r2SCAN+rVV10 predicts that BaFeON (Cmcm) has an energy above the convex hull of competing phases of 32 meV/atom.
DFT (r2SCAN) gives Lu₂TaO₄(AsO₄) (I4̄) an energy above the convex hull of competing phases of 5 meV/atom.